Simulation summary

| Compound | Space group | System | Functional | Remark | Substitution energy [eV] |
|---|---|---|---|---|---|
| orthorhombic BeZn7Te8 | Amm2 | Cd_Zn (site 2 of 4), 1 in 14 | r²SCAN+SOC | doubtful: it includes the strain energy of another functional's geometry | 0.04 |
| tetragonal Cu6TaNbSe8 | I-4m2 | P_Se (next to 3 Cu and 1 Ta), 1 in 16 | HSE06 | - | 2.06 |
| tetragonal dititanium carbide | I41/amd | Ga_Ti, 1 in 16 | rMS-RPBEl | doubtful: it includes the strain energy of another functional's geometry | 2.07 |
| L12 NbRu3 | Pm-3m | Ni substituting for Ru, 1 in 24 | HSE06 | - | -0.12 |
| B2 TmCd | - | In_Cd, 1 in 16 | PBEsol | - | -0.35 |
| cubic yttria | Ia-3 | Cd_Y (site 1 of 2), 1 in 16 | r²SCAN+D3(BJ) | - | 8.62 |
| tetradymite-type Sb2SeTe2 | R-3m | Fe substituting for Sb, 1 in 14 | rVV10 | - | 1.14 |
| CrB-type tantalum monoboride | - | Cd_Ta, 1 in 14 | r2SCAN | - | 4.76 |
| Hf2TaNbGe2 | Immm | Ti substituting for Hf, 1 in 10 | r2SCAN | - | 0.43 |
| L12 PdCu3 | - | Ir_Cu, 1 in 24 | r²SCAN+D3(BJ)-ATM | - | 0.96 |
| NiAs-type SnCu | - | Ga_Sn, 1 in 16 | MACE-MPA-0 (machine-learned potential) | - | 0.09 |
| cubic Ba3MgO | Pm-3m | Sn_Mg, 1 in 8 | vdW-DF3-opt1 | doubtful: it includes the strain energy of another functional's geometry | -1.91 |
| tetragonal MoSi7C8 | I-4m2 | Sb_Si (site 1 of 2), 1 in 14 | LDA | doubtful: it includes the strain energy of another functional's geometry | 3.91 |
| orthorhombic BaNiGe | Pnma | Sb_Ge, 1 in 8 | HSE06 | - | -0.79 |
| monoclinic IrPtNi2Al4 | Cm | Cu_Ni (next to 8 Al, 4 Ir, 1 Ni and 1 Pt), 1 in 8 | vdW-DF-C09 | doubtful: it includes the strain energy of another functional's geometry | 0.72 |
| Cu3Au-type VIr3 | - | Mn_Ir, 1 in 24 | PBEsol | - | 0.37 |